DFT results

Q: What does HSE06 give for As on Se's site in monoclinic As2Se3 [P21/c] (site 4e at 0.13 0.62 0.6) (remark: further charges may be stable)?
A: The zero-phonon line energy E_ZPL for capture of a hole by the defect with charge -1 is 1.07 eV, the relaxation energy for hole capture in charge state -1 is 0.35 eV, the average phonon energy for hole capture in charge state -1 is 16 meV, the lower-bound Huang-Rhys factor for capture of a hole by the defect with charge -1 is 22.0, the crossing-point barrier for nonradiative multiphonon hole capture by the center in charge state -1 is 0.37 eV and the peak emission energy E_em for hole capture at charge -1 (if radiative) is 0.72 eV.

Q: What does LDA give for AgIn2 [Fm-3m] (on the lattice of CuIn2)?
A: The DOS within ~0.2 eV of E_F is 0.297 states/eV per atom and the average v_F is 13.29 10⁵ m/s.

Q: What does HSE06 give for NaCrAs2O7 [C2]?
A: The calculated E_gap is 4.56 eV.

Q: What does MACE-MPA-0 (machine-learned potential) give for Mo2Ba2CO5 [No. 123]?
A: The single-crystal elastic constant C44 is 60.33 GPa, the VRH Poisson's ratio is 0.304, the longitudinal wave velocity of the polycrystalline aggregate is 5.727 km s⁻¹, the aggregate shear-wave velocity V_S is 3.036 km s⁻¹ and the Debye temperature derived from elastic moduli is 415.4 K.

Task: estimate the PBEsol result for the (10-11) Co6Ru surface [No. 148] (4.1 Å film).
Answer: DOS within ~0.2 eV of E_F 1.444 states/eV per atom, degree of spin polarisation around E_F -41.56 % and largest local magnetic moment (spin contribution) 1.945 Bohr magnetons

Q: What does HSE06 give for TaTiCsO5 [No. 62]?
A: The calculated E_gap is 4.70 eV.

Task: estimate the rev-vdW-DF2 result for N3Cl [Cmc21] (at 4 GPa).
Answer: calculated E_gap 1.74 eV

Q: What does HSE06 give for Ca4GeTe5 [I4/mmm]?
A: The calculated minimum direct energy gap is 1.515 eV.

Q: What does r2SCAN+U give for IrPdFeO6 [No. 163]?
A: The main component V_zz of the EFG tensor at Fe is 0.49 ×10²¹ V/m², the η_Q(Fe) is 0.00, the main component V_zz of the EFG tensor at O is 10.0 ×10²¹ V/m², the η_Q(O) is 0.94, the absolute value of eQV_zz/h at the oxygen nucleus is 6.22 MHz and the max. NQR freq. (O) is 1.66 MHz.

Q: What does r2SCAN give for Co2ScAs2 [No. 129]?
A: The total magnetic moment per atom is 0.14 Bohr magnetons per atom.

Task: estimate the r2SCAN result for PdGa2Sn [P21/m].
Answer: real part of the dielectric function at 633 nm -19 and imaginary relative permittivity (2nk) at 633 nm 32

Task: estimate the r2SCAN+rVV10 result for a Pd (001)/BN (110) (zinc blende structure) stack (remark: this method failed its lab check).
Answer: work of interfacial separation per unit area 1.82 J m-2, work of adhesion (limited to the metal's work of cohesion) 1.82 J m-2 and equilibrium wetting angle θ_eq 98 deg